Simulation summary

Within r²SCAN, K₅Au₄Se₈Cl (space group P4/m) is found to have a unit cell volume (18 atoms) of 507.2 Å³.
Within r²SCAN, Ba2LaAl2NbO9 (space group P-3m1) is found to have a unit cell volume (15 atoms) of 181.8 Å³.
Pb2AsO3Cl (space group R3) was studied in HSE06+D3, where its unit cell volume (hexagonal axes, 21 atoms) equals 417.9 Å³.
Li₂OsNbO₆ (space group R3) was studied in HSE06, where its unit-cell volume (hexagonal axes, 30 atoms) equals 305.4 Å³.
Within r²SCAN, Li2MgTi2N4 (space group R3m) is found to have a unit cell volume (hexagonal axes) of 262.7 Å³, a number of formula units Z of 3 and a volume per atom of 9.730 Å³.
Within r²SCAN, Ba2SbAs (space group Cm) is found to have a conventional cell volume of 296.8 Å³, a number of formula units Z of 2 and a volume per atom of 37.10 Å³.
Al₄Ga₂PN₅ (space group C2) was studied in PET-OMAD-S (machine-learned potential), where its unit cell volume equals 242.2 Å³, its number of formula units Z equals 2 and its volume per atom equals 10.09 Å³.
Within r²SCAN, La₃Zn₃Ge₂SbO₁₄ (space group P321) is found to have a unit cell volume (23 atoms) of 314.6 Å³ and a volume per atom of 13.68 Å³.
Within r²SCAN, Cu2AgIn3 (space group Fmm2) is found to have a volume of the conventional unit cell (24 atoms) of 443.8 Å³.
Within vdW-DF2, Bi₂Sn₃As₆ (space group R3m) is found to have a cell volume (hexagonal axes) of 999.6 Å³ and a number of atoms in the cell of 33.
Within PET-OMat-S (machine-learned potential), Zr₂SeS (space group Aem2) is found to have a cell volume of 623.7 Å³, a number of formula units Z of 8 and a volume per atom of 19.49 Å³.
BiSbSeTe2 (space group P2/m) was studied in PET-OMat-S+D3(BJ) (machine-learned potential), where its unit-cell volume equals 307.2 Å³ and its number of formula units Z equals 2.